Computed values

PdCrOSe (#6); SCAN; M_tot 0.00 μB per formula unit
VMgP2O7 (#5); r²SCAN+U; M_tot 0.00 μB per formula unit
URb2Br6 (#225); v2-sregTM; M_tot 2.00 μB per formula unit
AlSc3O6 (#148); hybrid DFT (HSE06); M_tot 0.00 μB per formula unit
In15Nb2S3 (#187); DFT (r2SCAN); M_tot 0.00 μB per formula unit
ThHg2F6 (#72); r²SCAN+rVV10; M_tot 0.00 μB per formula unit
CaFeC2O6 (#2); r²SCAN+U; M_tot 0.00 μB per formula unit
GdTi6Sn4 (R-3m); DFT (r2SCAN); M_tot 0.53 μB per formula unit
HgCa4O5 (#12); DFT (r2SCAN); M_tot 0.00 μB per formula unit
BaCu2S2 (I4/mmm); DFT (r2SCAN); M_tot 0.00 μB per formula unit
SnTl4Te3 (#140); r²SCAN+rVV10; M_tot 0.00 μB per formula unit
CoRbCs2O6 (#225); DFT-PBEsol (remark: another spin order may be lower); M_tot 6.0 μB per formula unit
CrPbF6 (#166); DFT (r2SCAN) (remark: another spin order may be lower); M_tot 2.0 μB per formula unit
ZrBe8Sn7As12P4 (P1); r²SCANh; M_tot 0.00 μB per formula unit
α-pentalithium gallate; hybrid DFT (HSE06); M_tot 0.00 μB per formula unit
PbBi2OS3 (P4/nmm); r²SCAN+rVV10; M_tot 0.00 μB per formula unit